Calculated properties

With r²SCAN, we obtain for a neutral W vacancy in Gd6WO12 (R-3) (W-rich) a defect formation energy (no ionic relaxation) of 19.52 eV and a change in net magnetic moment of 0.0 Bohr magnetons.

With r²SCAN, we obtain for a neutral arsenic vacancy defect (VAs) in CuAu-ordered AlGaAs2 (#115) (at the As-rich extreme) a defect formation energy (no ionic relaxation) of 4.48 eV.